Calculated properties

| compound | symmetry | functional | result | experiment |
|---|---|---|---|---|
| Fe₂Rh | I4/mmm, No. 139 | r2SCAN | modulus of rigidity (G) 92 GPa; tensile modulus 239 GPa | - |
| ScNi4Cu | F-43m | r2SCAN | modulus of rigidity (G) 82 GPa; tensile modulus 209 GPa | - |
| Nb₃Cr₃N | Fd3̄m, No. 227 | PBEsol | modulus of rigidity (G) 111 GPa; tensile modulus 291 GPa | - |
| Ti₃V₂W(PO₄)₆ | R3, No. 146 | r2SCAN+U | modulus of rigidity (G) 59.3 GPa; tensile modulus 155 GPa; Poisson's ratio 0.31; mass density 3.70 g/cc; incompressibility K 132 GPa; universal elastic anisotropy (AU) 0.18 | - |
| arsenopyrite-type RuSbS | - | r2SCAN | modulus of rigidity (G) 96.9 GPa; tensile modulus 237 GPa; Poisson's ratio 0.22; mass density 7.63 g/cc; incompressibility K 143 GPa; universal elastic anisotropy (AU) 0.28 | density 7.76 g/cm³ (arsenopyrite type, 298 K, X-ray density) |
| CuAl2-type Fe₂B | - | r2SCAN | modulus of rigidity (G) 137.6 GPa | - |
| Sr₂GaSbP | P2₁/m, No. 11 | r2SCAN+rVV10 | modulus of rigidity (G) 17.4 GPa; tensile modulus 45.0 GPa; Poisson's ratio 0.29; mass density 4.42 g/cc; incompressibility K 35.1 GPa; universal elastic anisotropy (AU) 0.30 | - |
| Na₅P₃O₁₀ | C2/c, No. 15 | r2SCAN | modulus of rigidity (G) 24 GPa; tensile modulus 61 GPa | - |